Calculated properties

- Nb5Pd4Pt (No. 123): DFT (r2SCAN) modulus of elasticity in shear 83.7 GPa, Young's modulus E 222 GPa, ν 0.33, theoretical density 11.2 g cm⁻³, bulk modulus under hydrostatic loading 213 GPa, universal anisotropy 2.5
- SrCoAuP (No. 129): DFT (r2SCAN) modulus of elasticity in shear 36.7 GPa, Young's modulus E 95.5 GPa, ν 0.30, theoretical density 7.86 g cm⁻³, bulk modulus under hydrostatic loading 79.3 GPa, universal anisotropy 1.2
- Y9In3N2 (No. 164): DFT (r2SCAN) modulus of elasticity in shear 43.8 GPa, Young's modulus E 109 GPa, ν 0.25, theoretical density 5.71 g cm⁻³, bulk modulus under hydrostatic loading 71.5 GPa, universal anisotropy 0.19
- CaIrGe2 (Cmcm): DFT (r2SCAN) modulus of elasticity in shear 22.8 GPa, Young's modulus E 63.4 GPa, ν 0.39, theoretical density 7.84 g cm⁻³, bulk modulus under hydrostatic loading 91.3 GPa